Calculated properties

MgZrMo3O12 (space group Pna21) | r²SCAN shifted to the HSE06 gap | refractive index at 589 nm (along a): 1.90 | refractive index at 589 nm (along b): 1.90 | refractive index at 589 nm (along c): 1.89
Na3LaU2N6 (space group C2/m) | r²SCAN shifted to the HSE06 gap | refractive index at 589 nm (at 28° from c): 2.25 | refractive index at 589 nm (along b): 2.79 | refractive index at 589 nm (at 40° from a): 2.89
C10H10CdCl2N2 (space group P21/c) | r²SCAN+rVV10 shifted to the HSE06 gap | refractive index at 589 nm (at 19° from a): 1.61 | refractive index at 589 nm (along b): 1.87 | refractive index at 589 nm (at 25° from c): 1.88
BaMnGeS4 (space group Fdd2) | r²SCAN+rVV10 shifted to the HSE06 gap | refractive index at 589 nm (along a): 2.28 | refractive index at 589 nm (along b): 2.20 | refractive index at 589 nm (along c): 2.33
Rb3Dy2TmS6 (space group C2/m) | r²SCAN+rVV10 shifted to the HSE06 gap | refractive index at 589 nm (perpendicular to the ab plane): 2.17 | refractive index at 589 nm (along b): 2.28 | refractive index at 589 nm (along a): 2.28
FeCr(PO4)2 (space group R3) | r²SCAN+U shifted to the HSE06 gap | refractive index at 589 nm (across c): 1.85 | refractive index at 589 nm (along c): 1.88
hafnium(IV) chloride (space group C2/c) | r²SCAN+rVV10 shifted to the HSE06 gap | refractive index at 589 nm (nearly perpendicular to the ab plane): 1.87 | refractive index at 589 nm (along b): 1.90 | refractive index at 589 nm (at 6° from a): 1.96
LiPaSnS4 (space group Imma) | r²SCAN+rVV10 shifted to the HSE06 gap | refractive index at 589 nm (along a): 2.74 | refractive index at 589 nm (along b): 3.19 | refractive index at 589 nm (along c): 2.98
MnSn4Te5 (space group I4) | r²SCAN+rVV10 shifted to the HSE06 gap | refractive index at 589 nm (across c): 4.66 | refractive index at 589 nm (along c): 3.68
K3TlPu2S6 (space group C2/m) | r²SCAN+rVV10 shifted to the HSE06 gap | refractive index at 589 nm (at 8° from a): 2.35 | refractive index at 589 nm (nearly perpendicular to the ab plane): 2.37 | refractive index at 589 nm (along b): 2.47
TlTa(AsO4)2 (space group P-3m1) | r²SCAN shifted to the HSE06 gap | refractive index at 589 nm (across c): 1.85 | refractive index at 589 nm (along c): 1.88
La2OSeF2 (space group P63/m) | r²SCAN shifted to the HSE06 gap | refractive index at 589 nm (across c): 2.15 | refractive index at 589 nm (along c): 2.25
Ca2Tc3O8 (space group C2/m) | r²SCAN shifted to the HSE06 gap | refractive index at 589 nm (perpendicular to the bc plane): 2.15 | refractive index at 589 nm (along c): 2.39 | refractive index at 589 nm (along b): 2.62
K2BaThTe4 (space group P2/m) | r²SCAN+rVV10 shifted to the HSE06 gap | refractive index at 589 nm (at 35° from c): 2.52 | refractive index at 589 nm (along b): 2.76 | refractive index at 589 nm (at 16° from a): 2.77
ordered Rb0.5K0.5MgAs (space group P4mm) | r²SCAN+rVV10 shifted to the HSE06 gap | refractive index at 589 nm (across c): 2.93 | refractive index at 589 nm (along c): 2.81
LuBiTe3 (space group R3m) | r²SCAN+rVV10 shifted to the HSE06 gap | refractive index at 589 nm (across c): 4.48 | refractive index at 589 nm (along c): 4.75
dilithium manganese silicate (space group Pc) | r²SCAN+U shifted to the HSE06 gap | refractive index at 589 nm (nearly perpendicular to the ab plane): 1.68 | refractive index at 589 nm (along b): 1.69 | refractive index at 589 nm (at 5° from a): 1.69
CaPuBr6 (space group R-3) | r²SCAN+rVV10 shifted to the HSE06 gap | refractive index at 589 nm (across c): 2.19 | refractive index at 589 nm (along c): 2.42
SnV2(PO4)3 (space group C2) | r²SCAN+U shifted to the HSE06 gap | refractive index at 589 nm (at 5° from a): 2.06 | refractive index at 589 nm (nearly perpendicular to the ab plane): 2.18 | refractive index at 589 nm (along b): 2.27
BaWF5 (space group C2/c) | r²SCAN+U shifted to the HSE06 gap | refractive index at 589 nm (along b): 1.52 | refractive index at 589 nm (at 3° from c): 1.52 | refractive index at 589 nm (nearly perpendicular to the bc plane): 1.53
lutetium orthotantalate (space group I41/a) | r²SCAN shifted to the HSE06 gap | refractive index at 589 nm (across c): 2.12 | refractive index at 589 nm (along c): 2.05
V4O9 (space group Cmmm) | r²SCAN+U shifted to the HSE06 gap | refractive index at 589 nm (along a): 2.71 | refractive index at 589 nm (along b): 2.38 | refractive index at 589 nm (along c): 3.11
rubidium ozonide (space group P21/c) | r²SCAN shifted to the HSE06 gap | refractive index at 589 nm (at 5° from a): 1.47 | refractive index at 589 nm (along b): 1.57 | refractive index at 589 nm (nearly perpendicular to the ab plane): 1.80
NaAlSe2 (space group I4/mcm) | r²SCAN shifted to the HSE06 gap | refractive index at 589 nm (across c): 2.35 | refractive index at 589 nm (along c): 2.49
ordered Cs0.5K1.5ZnSn (space group Pm) | r²SCAN shifted to the HSE06 gap | refractive index at 589 nm (at 30° from a): 3.14 | refractive index at 589 nm (along b): 4.21 | refractive index at 589 nm (at 48° from c): 4.67
Bi3AsO7 (space group C2221) | r²SCAN shifted to the HSE06 gap + SOC | refractive index at 589 nm (along a): 2.62 | refractive index at 589 nm (along b): 2.67 | refractive index at 589 nm (along c): 2.65
Li2RhCl6 (space group P21/c) | r²SCAN shifted to the HSE06 gap | refractive index at 589 nm (at 24° from c): 1.91 | refractive index at 589 nm (at 56° from a): 2.35 | refractive index at 589 nm (along b): 2.51
Zr(SeO3)2 (space group P-3m1) | r²SCAN+rVV10 shifted to the HSE06 gap | refractive index at 589 nm (across c): 2.01 | refractive index at 589 nm (along c): 1.78
Cs2PaOCl5 (space group I4mm) | r²SCAN shifted to the HSE06 gap + SOC | refractive index at 589 nm (across c): 1.71 | refractive index at 589 nm (along c): 1.72
CsTlAg2F6 (space group R3) | r²SCAN shifted to the HSE06 gap | refractive index at 589 nm (across c): 1.69 | refractive index at 589 nm (along c): 1.67
BaHfSe2S (space group P4/mmm) | r²SCAN+rVV10 shifted to the HSE06 gap | refractive index at 589 nm (across c): 3.56 | refractive index at 589 nm (along c): 3.63
CrPaSiO6 (space group P-31c) | r²SCAN+U shifted to the HSE06 gap | refractive index at 589 nm (across c): 2.23 | refractive index at 589 nm (along c): 2.06